Compound	Symmetry	Case	Functional	Result	experiment
LaCu3Al2	P6/mmm	-	DFT (PBEsol)	frequency of the lowest Γ-point optical mode (negative values denote imaginary frequencies) -30.39 cm^-1	-
orthorhombic AsB4P2Sb	Pmm2, #25	-	GFN1-xTB (tight binding)	frequency of the lowest Γ-point optical mode (negative values denote imaginary frequencies) 115.2 cm^-1	-
cubic GaIr2Sc	Fm-3m, #225	under biaxial strain of -1% in the (110) plane	DFT (r2SCAN)	frequency of the lowest Γ-point optical mode (negative values denote imaginary frequencies) 156.6 cm^-1	-
rhombohedral Br2Pb2Se	R-3m, #166	-	rVV10	frequency of the lowest Γ-point optical mode (negative values denote imaginary frequencies) 39.61 cm^-1	-
cubic IrNi7	Fm-3m, #225	-	DFT (PBEsol)	frequency of the lowest Γ-point optical mode (negative values denote imaginary frequencies) 114.4 cm^-1	-
rhombohedral Bi4SeTe5	R-3m, #166	uniaxial strain ∥ [1-100]: -0.8%	rVV10	frequency of the lowest Γ-point optical mode (negative values denote imaginary frequencies) 17.47 cm^-1	-
F	P21/c	-	rVV10	frequency of the lowest Γ-point optical mode (negative values denote imaginary frequencies) 79.75 cm^-1	-
monoclinic Ba4ClF7	Pm, #6	-	DFT (PBEsol)	frequency of the lowest Γ-point optical mode (negative values denote imaginary frequencies) 35.35 cm^-1; average electronic part of the relative permittivity 2.606; mean long-wavelength refractive index 1.614	-
tetragonal BaIn3Mg	I-4m2, #119	under biaxial strain of -1% in the (001) plane	hybrid DFT (HSE06)	frequency of the lowest Γ-point optical mode (negative values denote imaginary frequencies) 52.01 cm^-1	-
wurtzite BP	-	+1.6% [11-20] uniaxial strain, lateral dimensions fixed	GFN1-xTB (tight binding)	frequency of the lowest Γ-point optical mode (negative values denote imaginary frequencies) 191.1 cm^-1	-
Ti2Ru4Ni2B	I4/mmm	-	DFT (PBEsol)	frequency of the lowest Γ-point optical mode (negative values denote imaginary frequencies) 92.05 cm^-1	-
tetragonal La2Mg2Pd	I4/mmm, #139	under biaxial strain of +3% in the (001) plane	HSEsol	frequency of the lowest Γ-point optical mode (negative values denote imaginary frequencies) 51.84 cm^-1	-
orthorhombic IrN2RhSr2	Pmmm, #47	-	hybrid DFT (HSE06)	frequency of the lowest Γ-point optical mode (negative values denote imaginary frequencies) 68.71 cm^-1	-
rhombohedral N2S6V	R3, #146	-	r2SCAN+D3(BJ)	frequency of the lowest Γ-point optical mode (negative values denote imaginary frequencies) 119.8 cm^-1	-
monoclinic Al3V2	C2/m, #12	-	DFT (PBEsol)	frequency of the lowest Γ-point optical mode (negative values denote imaginary frequencies) 190.9 cm^-1	-
rhombohedral BBe2F2KO3	R32, #155	under biaxial strain of -2.25% in the (10-10) plane	DFT (PBEsol)	frequency of the lowest Γ-point optical mode (negative values denote imaginary frequencies) 69.51 cm^-1; average electronic part of the relative permittivity 2.252; mean long-wavelength refractive index 1.501	unstrained BBe2F2KO3 (R32): refractive index = 1.406 (single crystal, at 589.3 nm, along c, oil immersion)
D022 Al3Nb	-	-	PET-OMat-S (machine-learned potential)	frequency of the lowest Γ-point optical mode (negative values denote imaginary frequencies) 175.7 cm^-1	-
cubic Mg4Se3Te	Pm-3m, #221	under biaxial strain of -1% in the (111) plane	hybrid DFT (HSE06)	frequency of the lowest Γ-point optical mode (negative values denote imaginary frequencies) 57.75 cm^-1	-
tetragonal I4MgNa2	I4/mmm, #139	-	DFT (r2SCAN)	frequency of the lowest Γ-point optical mode (negative values denote imaginary frequencies) -62.49 cm^-1; average electronic part of the relative permittivity 3.277; mean long-wavelength refractive index 1.810; refractive index difference ne − no -0.023	-
cubic AuPSr2	Fm-3m, #225	-	DFT (r2SCAN)	frequency of the lowest Γ-point optical mode (negative values denote imaginary frequencies) 74.40 cm^-1; mean phonon thermal conductivity κph at a temperature of 300 K 1.498 W m-1 K-1; lattice thermal conductivity (κxx + κyy + κzz)/3 at 300 K with one isotope per element 1.500 W m-1 K-1	-
cubic LaMg4Y	F-43m, #216	-	DFT (PBEsol)	frequency of the lowest Γ-point optical mode (negative values denote imaginary frequencies) 72.23 cm^-1	-
tetragonal PbTe2	I4/mcm, #140	under +4.5% shear between [110] and [001]	SevenNet-0 (machine-learned potential)	frequency of the lowest Γ-point optical mode (negative values denote imaginary frequencies) -29.88 cm^-1	-
ScCdNi4	F-43m	+2% uniaxial strain along [001], other dimensions held	MACE-MPA-0 (machine-learned potential)	frequency of the lowest Γ-point optical mode (negative values denote imaginary frequencies) 110.6 cm^-1	-
ZnV2N4	Fd-3m	-	MACE-MPA-0 (machine-learned potential)	frequency of the lowest Γ-point optical mode (negative values denote imaginary frequencies) -191.6 cm^-1	-